DFT results

Formula & Space group & Case & Theory & Remark & Result \\
\hline
Li3CoFeO5 & C2/m & - & r²SCAN+U shifted to the HSE06 gap & - & n_∞ 2.40; high-frequency dielectric constant ε_∞ 5.75; n(589 nm) 2.63; long-wavelength birefringence 0.415; Δn at 589 nm 0.870; direct absorption onset at α = 1 μm⁻¹ 1.80 eV \\
RuHo2B6 & Pbam & - & r2SCAN meta-GGA & - & colour parameter L* 74; a* value -1; b* value 1; chroma in the CIE L*a*b* colour space 2 \\
ordered ZnS0.375Se0.625 & R3m & neutral Se vacancy (site 4 of 5), 48-atom cell, from the pure elements & DFT (PBEsol) & - & defect formation enthalpy ΔH_f 3.38 eV \\
P21/c SrNb2O6(011) on Fm-3m CaS(100) & - & - & r²SCAN+rVV10 & - & work of separation 0.630 J/m2; minimum distance across the interface d_min 2.28 Å; interface dipole barrier -0.761 eV \\
BaAgF4 & Cmcm & - & r2SCAN meta-GGA & - & colour parameter L* 70; a* value -4; b* value 84; chroma in the CIE L*a*b* colour space 84 \\
PbSr4Te5 & I4/mmm & - & r²SCAN+rVV10 & - & atomic volume 36.5 Å³/atom \\
cubic TbNiSb(100) covered by cubic LaPd3(100) & - & - & r²SCAN+rVV10 & - & minimum distance across the interface d_min 2.48 Å; interface dipole barrier 1.28 eV \\
RhF3 & R-3c & holes & r²SCAN+SOC & The undoped crystal's own electrons and holes change the coefficient by 10 μV/K or more up to 10¹⁸ per cm³ at 900 K, and the second set's often at heavier doping and lower temperature too. Those values hang on the gap, and on giving electrons and holes the same relaxation time. r2SCAN usually makes a gap too narrow. HSE06 gives these bands a gap of 3.12 eV & Seebeck coefficient S at T = 300 K and doping concentration 1e+18 cm⁻³ 663 μV K⁻¹; Seebeck coefficient S at T = 300 K and doping concentration 1e+19 cm⁻³ 466 μV K⁻¹; Seebeck coefficient S at T = 300 K and doping concentration 1e+20 cm⁻³ 276 μV K⁻¹; Seebeck coefficient S at T = 300 K and doping concentration 1e+21 cm⁻³ 142 μV K⁻¹ \\
Sm2OSeF2 & P63/m & - & r2SCAN meta-GGA & - & density of states effective mass for electrons 1.6 m_e; conduction band effective density of states N_c at 300 K 5.1e+19 cm^-3; gap to the next-higher conduction band 0.10 eV; m_h 2.9 m_e; hole density-of-states effective mass 5.9 m_e; N_v at 300 K 3.6e+20 cm^-3 \\
Sn2RuY3 & Pnma & 119Sn Mössbauer spectroscopy & r2SCAN meta-GGA & - & site-averaged isomer shift δ_IS (CaSnO3 or SnO2 reference) 1.77 mm/s \\
Au4Fr4Se3S & Imm2 & - & DFT (PBEsol) & - & atomic volume 36.2 Å³/atom \\
Pb4SeTe2S & Cmmm & - & DFT (PBEsol) & - & E_f -0.40 eV per atom \\